Ga27As25N2 (space group P1) by r2SCAN + SOC => band gap E_g including spin-orbit coupling (r2SCAN) 0.40 eV